Calculations on NbTiO4 (I-4m2) with SevenNet-0 (machine-learned potential) yield a unit-cell volume (12 atoms) of 152.1 Å³.
With HSEsol, we obtain for BaCaAu4Si4 (Cmmm) a unit cell volume of 390.4 Å³, a number of atoms in the cell of 20 and a volume per atom of 19.52 Å³.